When Ba4SbTe2I (space group F222) is calculated with PET-OMat-S (machine-learned potential), the total-energy difference E − E(ordered I4/mmm) is 18.17 meV per atom.